{"compound": "SrSn₂S₄", "space_group": "Pnma, #62", "method": "r2SCAN+rVV10", "volume [Å³ per atom]": 29.2}
{"compound": "Li₄Y₃NpSe₈", "space_group": "R3̄m, #166", "method": "DFT (r2SCAN)", "electron mass (in the ab plane) [m_e]": 0.48, "electron mass (along c) [m_e]": 0.62}
{"compound": "SrPd₂Zn", "space_group": "C2/m, #12", "system": "neutral palladium-on-strontium antisite defect (20-fold site), 36-atom simulation cell, with respect to the elemental phases", "method": "PET-OMAD-S (machine-learned potential)", "formation energy [eV]": 1.81}
{"compound": "Bi2RuO6", "space_group": "P42/mnm", "method": "DFT (r2SCAN)", "magnetic moment [μB per atom]": 0.00}
{"compound": "Gd₂Ni₂O₅", "space_group": "P4/mmm, #123", "method": "r2SCAN+U shifted to the HSE06 gap", "calculated onset above band gap [eV]": 0.78, "onset of direct absorption at 10 per μm [eV]": 3.48, "direct absorption at 589 nm [per μm]": 0.00, "efficiency of an ideal solar cell 0.5 μm thick by direct absorption [%]": 5.2}
{"compound": "Hf₂S", "space_group": "P6₃/mmc, #194", "system": "+2.4% uniaxial deformation along [112̄0], cell otherwise fixed", "method": "DFT (r2SCAN)", "remark": "without LO-TO splitting", "highest zone-center phonon [cm⁻¹]": 305}
{"compound": "BaHgSn", "space_group": "P6₃/mmc, #194", "method": "hybrid DFT (HSE06)", "calculated band gap with spin-orbit coupling [eV]": 0.00}
{"compound": "Si₂N₂O", "space_group": "Cmc2₁, #36", "system": "phosphorus substitutional on silicon neighboring a phosphorus substitutional on silicon", "method": "hybrid DFT (HSE06)", "remark": "some electrons of P_Si–P_Si(-4) may be the host's own; P_Si–P_Si(-4) may not be converged", "transition level above valence band (-2/-4) [eV]": 6.29, "transition level below conduction band (-2/-4) [eV]": 0.31}
{"compound": "olivine LiFePO₄", "method": "r2SCAN+U shifted to the HSE06 gap", "refractive index at 589 nm (along a)": 1.68, "refractive index at 589 nm (along b)": 1.74, "refractive index at 589 nm (along c)": 1.75, "measured": "refractive index = 1.696 (triphylite, at 589 nm, least principal value), refractive index = 1.695 (triphylite, at 589 nm, middle principal value)"}
{"compound": "MnInGaO₄", "space_group": "Imma, #74", "method": "r2SCAN+U", "energy above hull [meV/atom]": 52, "density [g/cm³]": 6.09}
{"compound": "Sr₂Mg₄Zn₃Al", "space_group": "P4̄m2, #115", "method": "DFT (r2SCAN)", "width of hyperbolic range [eV]": 0.00, "mean interband ε2 from 800 to 2500 nm": 30}
{"compound": "Hg₂CdS₃", "space_group": "Cmc2₁, #36", "method": "r2SCAN + spin-orbit coupling", "remark": "The undoped crystal's own electrons and holes change the coefficient by 10 μV/K or more up to 10¹⁸ per cm³ at 600 K and up to 10¹⁹ at 900 K, and the second set's often at heavier doping and lower temperature too. Those values, of which some even have their sign reversed, hang on the gap, and on giving electrons and holes the same relaxation time. r2SCAN usually makes a gap too narrow. HSE06 gives these bands a gap of 1.02 eV", "undoped conductivity over relaxation time (c, 300 K) [×10¹⁸ per Ω m s]": 0.00038, "undoped conductivity over relaxation time (c, 600 K) [×10¹⁸ per Ω m s]": 0.068, "undoped conductivity over relaxation time (c, 900 K) [×10¹⁸ per Ω m s]": 0.46}
{"compound": "TaCr₂B₆", "space_group": "P6/mmm, #191", "method": "DFT (r2SCAN)", "bulk modulus [GPa]": 251}
{"compound": "cubic HfB₁₂(100) deposited on orthorhombic ZnSiN₂(010)", "method": "r2SCAN+rVV10", "remark": "this method failed a lab check: work of separation", "work of separation [J/m²]": 3.63}
{"compound": "amorphous Nb50Hf25La25 oxide", "method": "r2SCAN+rVV10", "remark": "a learned potential made the glass", "harmonic heat capacity (500 K) [J/(g K)]": 0.436, "harmonic heat capacity (600 K) [J/(g K)]": 0.450}
{"compound": "AsTe", "space_group": "Fm3̄m, #225", "method": "PBEsol + spin-orbit coupling", "electron phonon coupling lambda": 0.92, "three lowest branches share of lambda [%]": 46, "superconducting temperature [K]": 6.7, "superconducting temperature anisotropic [K]": 6.8, "superconducting temperature by McMillan's formula [K]": 6.7, "superconducting temperature by Allen and Dynes formula [K]": 7.0}